First-principles data

crystal	symmetry	functional	result
Zr2V2W3	#166	GGA-PBEsol	room-temperature resistivity 37 uOhm cm
Ni3Se4O10Cl2	#12	r²SCAN+U shifted to the HSE06 gap	direct absorption onset at α = 1 μm⁻¹ 4.85 eV; computed E_onset − E_g 0.31 eV; direct absorption onset at α = 10 μm⁻¹ 5.21 eV; direct absorption coefficient at 589 nm 0.00 per μm; ideal PCE at 0.5 μm absorber thickness (direct transitions only) 0.0 %